DFT results

## InAl3P3As [Pmm2], +1.5% biaxial strain in the (001) plane
r²SCAN results
static permittivity: 10.5

## InZnPS [R3m, no. 160]
r²SCAN results
static permittivity: 11.1